Computed values

When NiAs-type IrSn (P63/mmc) is calculated with DFT-PBE, the volume of the unit cell (4 atoms) is 80.29 Å³.
We ran r²SCANh on Ag8Cu8AuAl15S32 (P-4) and found that its volume of the unit cell is 1268 Å³ and its number of formula units Z is 1.
We ran SG4 on tantalum monophosphide (No. 109) and found that its volume of the unit cell is 123.3 Å³, its number of formula units Z is 4 and its volume per atom is 15.42 Å³.
We ran BEEF-vdW on BaScGeF (No. 129) and found that its volume of the unit cell is 208.3 Å³ and its number of formula units Z is 2.
We ran DFT-PBE on SrAl2NbO6 (No. 155) and found that its volume of the unit cell (hexagonal axes, Z = 3) is 315.2 Å³ and its volume per atom is 10.51 Å³.
When C15 LuNi2 is calculated with SevenNet-l3i5 (machine-learned potential), the volume of the unit cell is 351.0 Å³, the number of atoms in the cell is 24 and the volume per atom is 14.63 Å³.
When MgAuSb (No. 216) is calculated with DFT-PBEsol, the volume of the unit cell (Z = 4) is 268.5 Å³.
When SiGe5C4 (Cm) is calculated with PET-OMAD-S (machine-learned potential), the volume of the unit cell is 268.8 Å³, the number of formula units Z is 2 and the volume per atom is 13.44 Å³.
When rhombohedral elemental bismuth (No. 166) is calculated with DFT-PBE, the volume of the unit cell (hexagonal axes) is 220.9 Å³ and the number of atoms in the cell is 6.
When DyRhIn (P-62m) is calculated with r²SCAN+rVV10, the volume of the unit cell is 185.8 Å³, the number of formula units Z is 3 and the volume per atom is 20.65 Å³.
We ran DFT-PBEsol on EuAl4 (No. 139) and found that its volume of the unit cell is 204.3 Å³, its number of atoms in the cell is 10 and its volume per atom is 20.43 Å³.
When Fe8Ag (No. 139) is calculated with DFT-PBEsol, the volume of the unit cell (Z = 2) is 212.1 Å³ and the volume per atom is 11.78 Å³.